First-principles data

Calculations on Sr₄MgFe₃O₁₂ in Im-3m, cubic with r2SCAN+U yield a field gradient's asymmetry (Fe) of 0.00.
With r2SCAN+rVV10, we obtain for Cu₂ZnNiTe₄ in I-42m, tetragonal a field gradient's asymmetry (Te) of 0.16.